DFT results

- Ca4Fe14O25 (R32, no. 155): r2SCANh (remark: the magnetic order is undecided) magnetic moment per formula unit 20.00 μB